At the r2SCAN level, tetragonal lanthanum silver antimonide LaAgSb in I4₁md shows a ρ of 7.370 g/cm^3, an average nearest-neighbour interatomic distance of 2.926 angstrom, a lattice constant a of 4.517 angstrom, a c of 16.28 angstrom and a ⟨dNN⟩ (Ag site, 3-fold coordination) of 2.662 angstrom.